Simulation summary

DFT-PBEsol gives trigonal MgCdHgSe<sub>3</sub> (space group P3m1) (+0.8% biaxial strain in the (11-20) plane) an energy relative to the unstrained cell of 0.754 meV/atom and a mean in-plane stress, positive in tension of 0.599 GPa. SevenNet-l3i5 (machine-learned potential) predicts that silver (Ag) (-1.5% biaxial strain in the (001) plane) has an energy relative to the unstrained cell of 1.931 meV/atom and a mean in-plane stress, positive in tension of -1.198 GPa. PET-OMat-S (machine-learned potential) gives fcc Ir (space group Fm-3m) (-1.5% biaxial strain in the (001) plane) an energy relative to the unstrained cell of 12.70 meV/atom and a mean in-plane stress, positive in tension of -9.718 GPa. DFT-PBE predicts that tetragonal CZTS (Cu<sub>2</sub>ZnSnS<sub>4</sub>) (space group I-4) (-0.8% uniaxial strain along [001]) has an energy relative to the unstrained cell of 0.240 meV/atom and a uniaxial stress, positive in tension of -0.408 GPa. MEAM (force field) gives tetragonal iron (Fe) (space group I4/mmm) (-3% biaxial strain in the (100) plane) an energy relative to the unstrained cell of 22.10 meV/atom and a mean in-plane stress, positive in tension of -10.31 GPa. MACE-MPA-0 (machine-learned potential) gives hexagonal Ti<sub>4</sub>ZnPbC<sub>2</sub> (space group P-6m2) (-2% uniaxial strain along [11-20]) an energy relative to the unstrained cell of 3.868 meV/atom and a uniaxial stress, positive in tension of -4.229 GPa. SevenNet-0 (machine-learned potential) gives B11 TiCu (-2.4% biaxial strain in the (110) plane) an energy relative to the unstrained cell of 13.88 meV/atom and a mean in-plane stress, positive in tension of -6.714 GPa. PET-OMat-S (machine-learned potential) predicts that tetragonal Li<sub>3</sub>Co<sub>4</sub>O<sub>4</sub>F<sub>3</sub> (space group I4/mmm) (+2% biaxial strain in the (001) plane) has an energy relative to the unstrained cell of 4.904 meV/atom and a mean in-plane stress, positive in tension of 3.956 GPa.